| crystal | symmetry | case | theory | result | experimental value |
|---|---|---|---|---|---|
| SbTe5 | P2/m, no. 10 | biaxial ε_∥ = +2%, (001) plane | PET-OMAD-S (machine-learned potential) | lowest optical phonon at the zone centre (negative if imaginary) 19.21 cm⁻¹ | - |
| Ga5Al2As4Sb3 | R3m | -1% biaxial strain in the (10-10) plane | DFT (PBEsol) | lowest optical phonon at the zone centre (negative if imaginary) 29.20 cm⁻¹ | - |
| ordered MgS0.25Te0.75 | Cm, no. 8 | biaxial ε_∥ = -1%, (001) plane | DFT (r2SCAN) | lowest optical phonon at the zone centre (negative if imaginary) 43.41 cm⁻¹; mean electronic relative permittivity 4.778; long-wavelength refractive index (mean over directions) 2.186 | - |
| CdPbSn2Te4 | P2/m | - | DFT (PBEsol) | lowest optical phonon at the zone centre (negative if imaginary) 26.32 cm⁻¹ | - |
| LaCr2Si2C | P4/mmm, no. 123 | ε_[001] = -1%, uniaxial | DFT (PBEsol) | lowest optical phonon at the zone centre (negative if imaginary) 165.8 cm⁻¹ | - |
| silica (SiO2) | Cc, no. 9 | +1.6% (010) biaxial strain, out-of-plane dimension fixed | DFT (r2SCAN) | lowest optical phonon at the zone centre (negative if imaginary) 35.30 cm⁻¹; mean electronic relative permittivity 2.111; long-wavelength refractive index (mean over directions) 1.453 | unstrained SiO2 (tridymite, Cc): refractive index 1.47 (at 589 nm, average over directions); unstrained SiO2 (α-quartz, P3121): electronic permittivity 2.4 |
| L12 CrPt3 | - | biaxial ε_∥ = +0.75%, (001) plane | PET-OMat-S (machine-learned potential) | lowest optical phonon at the zone centre (negative if imaginary) 107.0 cm⁻¹ | - |
| VNbMoP3 | R3 | +0.8% biaxial strain in the (0001) plane | hybrid DFT (HSE06) | lowest optical phonon at the zone centre (negative if imaginary) 207.7 cm⁻¹ | - |
| HfSiC2 | P63mc, no. 186 | at p = 5 GPa | DFT (PBEsol) | lowest optical phonon at the zone centre (negative if imaginary) 39.57 cm⁻¹ | - |
| CaVZnF6 | P312, no. 149 | biaxial ε_∥ = +1.2%, (0001) plane | DFT (PBEsol) | lowest optical phonon at the zone centre (negative if imaginary) 108.8 cm⁻¹ | - |
| Zr2MoAg | P4/mmm | - | DFT (PBEsol) | lowest optical phonon at the zone centre (negative if imaginary) 99.16 cm⁻¹ | - |
| CdZnSn2As4 | I-4 | at 1.5 GPa | DFT (PBEsol) | lowest optical phonon at the zone centre (negative if imaginary) 45.21 cm⁻¹ | - |
| BaMgOPo | P63mc, no. 186 | biaxial ε_∥ = +1%, (0001) plane | DFT (r2SCAN) | lowest optical phonon at the zone centre (negative if imaginary) 38.24 cm⁻¹ | - |
| Ba2SeH2 | I4/mmm, no. 139 | +1% (100) biaxial strain, out-of-plane dimension fixed | DFT (PBEsol) | lowest optical phonon at the zone centre (negative if imaginary) 70.71 cm⁻¹ | - |
| Hg3Ga3S3Te2Se | P31m, no. 157 | - | r2SCAN+D3(BJ) | lowest optical phonon at the zone centre (negative if imaginary) -63.93 cm⁻¹ | - |
| Ca2Al2Se5 | P-3m1, no. 164 | biaxial ε_∥ = +0.5%, (0001) plane | rVV10 | lowest optical phonon at the zone centre (negative if imaginary) 37.52 cm⁻¹ | - |
| Ta2VMoGa2 | P-4m2, no. 115 | lattice parameters set to Hf2VMoGa2 values | DFT (r2SCAN) | lowest optical phonon at the zone centre (negative if imaginary) 44.48 cm⁻¹ | - |
| Ti3CoIr2Al6 | Cmmm, no. 65 | at p = 20 GPa | DFT (PBEsol) | lowest optical phonon at the zone centre (negative if imaginary) 124.2 cm⁻¹ | - |
| niobium diphosphide (NbP2) | C2/m, no. 12 | +1% (001) biaxial strain, out-of-plane dimension fixed | DFT (PBEsol) | lowest optical phonon at the zone centre (negative if imaginary) 162.6 cm⁻¹ | - |
| Ag2GeS2Te | Cmc21, no. 36 | [010], [001] shear strain component = +4.5% | DFT (r2SCAN) | lowest optical phonon at the zone centre (negative if imaginary) 24.42 cm⁻¹ | - |
| SrHOBr | P63mc, no. 186 | lattice parameters set to SrHOCl values | DFT (r2SCAN) | lowest optical phonon at the zone centre (negative if imaginary) 44.54 cm⁻¹; mean electronic relative permittivity 2.971; long-wavelength refractive index (mean over directions) 1.724; birefringence (extraordinary less ordinary index) -0.007 | - |
| YAgS2 | P2/m, no. 10 | - | DFT (r2SCAN) | lowest optical phonon at the zone centre (negative if imaginary) 29.07 cm⁻¹; mean electronic relative permittivity 6.181; long-wavelength refractive index (mean over directions) 2.486 | - |
| Na2HgGeTeSSe2 | P1, no. 1 | - | PET-OMAD-S (machine-learned potential) | lowest optical phonon at the zone centre (negative if imaginary) 34.49 cm⁻¹ | - |
| Be2CdSSe2 | Cmc21, no. 36 | - | PBE0 | lowest optical phonon at the zone centre (negative if imaginary) 64.16 cm⁻¹ | - |